When NiGeAs (Pmn2₁) is calculated with r²SCAN (remark: metallic, and in good metals electrons carry most of the heat), the bulk-to-shear modulus ratio is 1.64, the longitudinal sound velocity is 5.50 km s⁻¹, the transverse elastic wave velocity vt is 3.19 km s⁻¹, the mean sound velocity vm is 3.54 km s⁻¹, the T_Debye is 422 K and the κ_min is 1.1 W/m·K.
We ran r²SCAN on KAg2PS4 (I-42m) and found that its bulk-to-shear modulus ratio is 2.82, its longitudinal sound velocity is 4.04 km s⁻¹, its transverse elastic wave velocity vt is 1.98 km s⁻¹, its mean sound velocity vm is 2.22 km s⁻¹, its T_Debye is 234 K and its κ_min is 0.56 W/m·K.
We ran r2SCAN+U on Sr₃Ta₂MoO₉ (P3̄m1) (remark: metallic, and in good metals electrons carry most of the heat) and found that its bulk-to-shear modulus ratio is 2.07, its longitudinal sound velocity is 6.43 km s⁻¹, its transverse elastic wave velocity vt is 3.49 km s⁻¹, its mean sound velocity vm is 3.89 km s⁻¹, its T_Debye is 490 K and its κ_min is 1.3 W/m·K.
When K₂LiAlBi₂ (Ibam) is calculated with r2SCAN+rVV10, the bulk-to-shear modulus ratio is 1.64, the longitudinal sound velocity is 2.91 km s⁻¹, the transverse elastic wave velocity vt is 1.69 km s⁻¹, the mean sound velocity vm is 1.88 km s⁻¹, the T_Debye is 177 K and the κ_min is 0.35 W/m·K.
We ran r²SCAN on Ag₆GaSb (P4/mmm) (remark: metallic, and in good metals electrons carry most of the heat) and found that its bulk-to-shear modulus ratio is 4.01, its longitudinal sound velocity is 3.58 km s⁻¹, its transverse elastic wave velocity vt is 1.55 km s⁻¹, its mean sound velocity vm is 1.75 km s⁻¹, its T_Debye is 198 K and its κ_min is 0.54 W/m·K.
We ran r2SCAN+rVV10 on Nb₇S₁₂ (C2/m) (remark: metallic, and in good metals electrons carry most of the heat) and found that its bulk-to-shear modulus ratio is 2.03, its longitudinal sound velocity is 4.77 km s⁻¹, its transverse elastic wave velocity vt is 2.60 km s⁻¹, its mean sound velocity vm is 2.90 km s⁻¹, its T_Debye is 325 K and its κ_min is 0.78 W/m·K.
We ran r²SCAN on Sr₂Ir₃PdAs₄ (P4̄m2) (remark: metallic, and in good metals electrons carry most of the heat) and found that its bulk-to-shear modulus ratio is 3.26, its longitudinal sound velocity is 4.23 km s⁻¹, its transverse elastic wave velocity vt is 1.97 km s⁻¹, its mean sound velocity vm is 2.22 km s⁻¹, its T_Debye is 247 K and its κ_min is 0.64 W/m·K.
We ran r²SCAN on V₈Pt (I4/mmm) (remark: metallic, and in good metals electrons carry most of the heat) and found that its bulk-to-shear modulus ratio is 3.26, its longitudinal sound velocity is 6.00 km s⁻¹, its transverse elastic wave velocity vt is 2.80 km s⁻¹, its mean sound velocity vm is 3.15 km s⁻¹, its T_Debye is 396 K and its κ_min is 1.1 W/m·K.
We ran r²SCAN on Pb2YSbO6 (C2/c) and found that its bulk-to-shear modulus ratio is 2.05, its longitudinal sound velocity is 4.85 km s⁻¹, its transverse elastic wave velocity vt is 2.64 km s⁻¹, its mean sound velocity vm is 2.94 km s⁻¹, its T_Debye is 359 K and its κ_min is 0.95 W/m·K.
When C₁₄H₁₀BrNS (P1̄) is calculated with r2SCAN+rVV10, the bulk-to-shear modulus ratio is 2.49, the longitudinal sound velocity is 3.28 km s⁻¹, the transverse elastic wave velocity vt is 1.68 km s⁻¹, the mean sound velocity vm is 1.88 km s⁻¹, the T_Debye is 254 K and the κ_min is 0.76 W/m·K.
When langasite-type Sr₃Al₃NbSi₂O₁₄ is calculated with r²SCAN, the bulk-to-shear modulus ratio is 1.90, the longitudinal sound velocity is 6.70 km s⁻¹, the transverse elastic wave velocity vt is 3.72 km s⁻¹, the mean sound velocity vm is 4.15 km s⁻¹, the T_Debye is 528 K and the κ_min is 1.4 W/m·K.
We ran r²SCAN on ordered Zr₁.₅Ti₀.₅Sb (Immm) (remark: metallic, and in good metals electrons carry most of the heat) and found that its bulk-to-shear modulus ratio is 2.54, its longitudinal sound velocity is 4.95 km s⁻¹, its transverse elastic wave velocity vt is 2.52 km s⁻¹, its mean sound velocity vm is 2.82 km s⁻¹, its T_Debye is 301 K and its κ_min is 0.71 W/m·K.